First-principles data

Formula  Symmetry  Functional  Result  expt.
Ba2ScAu3Sb4  P-4m2  r2SCAN+rVV10  energy above hull (E_hull) 111 meV/atom; energy of cohesion 3.90 eV/atom; DOS at the Fermi level 0.54 per eV per atom; γ_band 12.8 mJ/(mol K²); ρ_calc 8.55 g/cm^3; formation energy with SOC -0.771 eV/atom  -
Sr3Zn2Ga2  C2/m  r2SCAN  energy above hull (E_hull) 40 meV/atom; energy of cohesion 2.35 eV/atom; DOS at the Fermi level 0.65 per eV per atom; γ_band 10.71 mJ/(mol K²); ρ_calc 4.36 g/cm^3  -
Ca2RhIr2  Immm  r2SCAN  energy above hull (E_hull) 45 meV/atom; energy of cohesion 5.21 eV/atom; DOS at the Fermi level 0.40 per eV per atom; γ_band 4.70 mJ/(mol K²); ρ_calc 9.16 g/cm^3; formation energy with SOC -0.432 eV/atom  -
A15 Ta3Ge  -  r2SCAN  energy above hull (E_hull) 134 meV/atom; energy of cohesion 7.13 eV/atom; DOS at the Fermi level 1.21 per eV per atom; γ_band 11.36 mJ/(mol K²); ρ_calc 14.99 g/cm^3; formation energy with SOC -0.201 eV/atom  Ta3Ge (Fe3P type, I-4): density 14.83 g/cm³ (X-ray density, X-ray powder diffraction)
Y2MgRu5Si2  P4/mbm  r2SCAN  energy above hull (E_hull) 71 meV/atom; energy of cohesion 5.61 eV/atom; DOS at the Fermi level 0.82 per eV per atom; γ_band 19.2 mJ/(mol K²); ρ_calc 7.81 g/cm^3  -
HfRhIn5  P4/mmm  r2SCAN  energy above hull (E_hull) 51 meV/atom; energy of cohesion 3.69 eV/atom; DOS at the Fermi level 0.35 per eV per atom; γ_band 5.88 mJ/(mol K²); ρ_calc 9.43 g/cm^3; formation energy with SOC -0.296 eV/atom  -
NiPd4In  C2/m  r2SCAN  energy above hull (E_hull) 89 meV/atom; energy of cohesion 4.16 eV/atom; DOS at the Fermi level 0.53 per eV per atom; γ_band 7.44 mJ/(mol K²); ρ_calc 11.02 g/cm^3  -
ordered NiSe0.5S0.5  P3m1  r2SCAN  energy above hull (E_hull) 110 meV/atom; energy of cohesion 4.00 eV/atom; DOS at the Fermi level 0.84 per eV per atom; γ_band 3.94 mJ/(mol K²); ρ_calc 5.51 g/cm^3  -
La3Ag3Al  C2/m  r2SCAN  energy above hull (E_hull) 49 meV/atom; energy of cohesion 3.72 eV/atom; DOS at the Fermi level 0.96 per eV per atom; γ_band 15.82 mJ/(mol K²); ρ_calc 6.73 g/cm^3  -
Ca2Pd3Si  R-3m  r2SCAN  energy above hull (E_hull) 0.0 meV/atom; energy of cohesion 4.35 eV/atom; DOS at the Fermi level 0.24 per eV per atom; γ_band 3.36 mJ/(mol K²); ρ_calc 6.51 g/cm^3  -
LaMnSiN  P4/nmm  r2SCAN  energy above hull (E_hull) 28 meV/atom; energy of cohesion 5.18 eV/atom; DOS at the Fermi level 0.17 per eV per atom; γ_band 1.56 mJ/(mol K²); ρ_calc 6.05 g/cm^3  -
MgMn3Ru3As4  P-6m2  r2SCAN  energy above hull (E_hull) 59 meV/atom; energy of cohesion 4.19 eV/atom; DOS at the Fermi level 0.32 per eV per atom; γ_band 8.4 mJ/(mol K²); ρ_calc 7.79 g/cm^3  -
Sc2Rh  I4/mcm  r2SCAN  energy above hull (E_hull) 29 meV/atom; energy of cohesion 5.21 eV/atom; DOS at the Fermi level 1.01 per eV per atom; γ_band 7.11 mJ/(mol K²); ρ_calc 5.34 g/cm^3  -
ScNi2Au  P4/mmm  r2SCAN  energy above hull (E_hull) 63 meV/atom; energy of cohesion 4.67 eV/atom; DOS at the Fermi level 0.20 per eV per atom; γ_band 1.84 mJ/(mol K²); ρ_calc 10.59 g/cm^3; formation energy with SOC -0.501 eV/atom  -
TiVMo6  P4/mmm  r2SCAN  energy above hull (E_hull) 26 meV/atom; energy of cohesion 5.50 eV/atom; DOS at the Fermi level 0.55 per eV per atom; γ_band 10.32 mJ/(mol K²); ρ_calc 9.17 g/cm^3  -
La2CuAu3Al4  P-4m2  r2SCAN  energy above hull (E_hull) 3 meV/atom; energy of cohesion 4.38 eV/atom; DOS at the Fermi level 0.56 per eV per atom; γ_band 13.1 mJ/(mol K²); ρ_calc 8.49 g/cm^3; formation energy with SOC -0.767 eV/atom  -